r2SCAN+U+rVV10 predicts that Na2MnSnI6 in R3 has a total spin moment of 0.00 μB/formula unit. revPBE predicts that Ru3Co3Al2 in P-6m2 (remark: another spin order may be lower) has a total spin moment of 4.37 μB/formula unit. r2SCAN+U gives Ba4CrO5 in Cmcm a total spin moment of 0.00 μB/formula unit. r²SCAN gives BaSn4Te5 in R-3m a total spin moment of 0.00 μB/formula unit. r2SCAN+rVV10 gives BeGa2SiP4 in I-4 a total spin moment of 0.00 μB/formula unit. r²SCAN gives CeYb4O5 in I4/m a total spin moment of 1.03 μB/formula unit. r²SCAN gives full-Heusler MnCo2Ge a total spin moment of 5.03 μB/formula unit. r²SCAN predicts that CsBaAu3 in Pmma has a total spin moment of 0.00 μB/formula unit. PBE+U gives Cu3CrMn2O6 in C2/m (remark: another spin order may be lower) a total spin moment of 11.00 μB/formula unit. LDA predicts that CaCu3SiGe3O12 in R-3 (remark: another spin order may be lower) has a total spin moment of 3.0 μB/formula unit. r²SCAN gives Co11PbSi4 in Pm-3m (remark: another spin order may be lower) a total spin moment of 15.59 μB/formula unit. r²SCAN gives HfOsAl in Pnma a total spin moment of 0.00 μB/formula unit.